When CaTe (Fm-3m) is measured, the standard entropy is 80.8 J/(mol K) (298 K). At the DFT-r2SCAN level, B1 CaTe shows an average linear thermal expansion coefficient at 300 K of 14.96 ×10⁻⁶ K⁻¹, an overall Grueneisen parameter (T = 300 K) of 1.464, a heat capacity at constant pressure (300 K) of 49.20 J/(mol K) and an entropy at 298.15 K of 80.54 J/(mol K).
According to DFT-r2SCAN, Ni3Ge2 (Pnma) has a ΔE_hull of 0.0 meV atom⁻¹, an atomisation energy per atom of 4.61 eV/atom, a DOS at E_F of 0.56 per eV per atom, an unrenormalized Sommerfeld coefficient γ_0 of 6.65 mJ/(mol K²) and a crystal density of 8.54 g/cc.
According to DFT-r2SCAN, Ag8Ga2Al (C2/m) has a ΔE_hull of 34 meV atom⁻¹, an atomisation energy per atom of 2.93 eV/atom, a DOS at E_F of 0.27 per eV per atom, an unrenormalized Sommerfeld coefficient γ_0 of 7.0 mJ/(mol K²) and a crystal density of 9.25 g/cc.
At the PBEsol+DMFT level, Ni6SiGe (Fm-3m) shows an electronic specific heat coefficient C_el/T of 14.560 mJ/(mol K²).
At the DFT-r2SCAN level, CaRuO3 (Cmcm) (remark: doubtful: a missing or small moment may come from starting with too little spin, or none) shows a heat capacity at constant pressure (300 K) of 101.70 J/(mol K) and an entropy at 298.15 K of 93.70 J/(mol K).
At the DFT-r2SCAN level, Nb3In (Pm-3n) shows a ΔE_hull of 33 meV atom⁻¹, an atomisation energy per atom of 5.48 eV/atom, a DOS at E_F of 1.62 per eV per atom, an unrenormalized Sommerfeld coefficient γ_0 of 15.24 mJ/(mol K²) and a crystal density of 8.75 g/cc.
At the DFT-r2SCAN level, a-CoTiBP (atomic ratio Co:Ti:B:P = 67:10:5:18) (remark: a learned potential made the glass) shows a vibrational entropy (300 K) of 3.19 k_B per atom and an energy of zero-point motion of 44.0 meV atom⁻¹.
At the PBEsol+DMFT level, W2Ti2S7Se (P3m1) (+1.5% biaxial strain in the (0001) plane) shows an electronic specific heat coefficient C_el/T of 6.55 mJ/(mol K²).
Experimentally, CaH2 (Pnma) has a heat capacity of 41 J/(mol K) (298.15 K) and a standard entropy of 41.8 J/(mol K) (298 K). At the DFT-r2SCAN level, cotunnite-type CaH2 (Pnma) shows a lowest zone-center optical phonon frequency (negative if imaginary) of 121.4 cm⁻¹, an average linear thermal expansion coefficient at 300 K of 14.72 ×10⁻⁶ K⁻¹, an overall Grueneisen parameter (T = 300 K) of 1.225, a heat capacity at constant pressure (300 K) of 38.37 J/(mol K) and an entropy at 298.15 K of 35.10 J/(mol K).
According to PBEsol+DMFT, CaNbSn (I4/mmm) has an electronic specific heat coefficient C_el/T of 5.472 mJ/(mol K²).
According to PET-MAD, harmonic, at constant volume, on a structure that the potential relaxed and DFT didn't, MnAlSi2 (Cmcm) has a lattice specific heat C_v at 298 K (harmonic phonons, ML potential) of 83.6 J/(mol K).
According to DFT-PBEsol, GaPS2Se2 (P1) has a lowest zone-center optical phonon frequency (negative if imaginary) of 65.66 cm⁻¹, an average electronic part of the relative permittivity of 6.925, an average linear thermal expansion coefficient at 300 K of 14.06 ×10⁻⁶ K⁻¹, an overall Grueneisen parameter (T = 300 K) of 0.575, a heat capacity at constant pressure (300 K) of 133.98 J/(mol K) and an entropy at 298.15 K of 190.92 J/(mol K).
At the DFT-r2SCAN level, Ba3Au2Sn7 (Cmmm) shows a ΔE_hull of 83 meV atom⁻¹, an atomisation energy per atom of 3.53 eV/atom, a DOS at E_F of 0.42 per eV per atom, an unrenormalized Sommerfeld coefficient γ_0 of 11.9 mJ/(mol K²), a crystal density of 7.56 g/cc and a ΔH_f (incl. SOC) of -0.555 eV/atom.
At the DFT-r2SCAN level, CaLa2Co9 (R-3m) shows a ΔE_hull of 109 meV atom⁻¹, an atomisation energy per atom of 4.29 eV/atom, a DOS at E_F of 0.70 per eV per atom, an unrenormalized Sommerfeld coefficient γ_0 of 19.9 mJ/(mol K²) and a crystal density of 7.58 g/cc.
According to DFT-PBEsol, In3AlAs4 (I-42m) has a lowest zone-center optical phonon frequency (negative if imaginary) of 54.81 cm⁻¹, an average linear thermal expansion coefficient at 300 K of 4.340 ×10⁻⁶ K⁻¹, an overall Grueneisen parameter (T = 300 K) of 0.534, a heat capacity at constant pressure (300 K) of 187.44 J/(mol K) and an entropy at 298.15 K of 291.68 J/(mol K).
At the r2SCAN+U level, Ba3LaMn2O8 (Amm2) shows a ΔE_hull of 9 meV atom⁻¹, a DOS at E_F of 0.04 per eV per atom, an unrenormalized Sommerfeld coefficient γ_0 of 1.4 mJ/(mol K²) and a crystal density of 6.43 g/cc.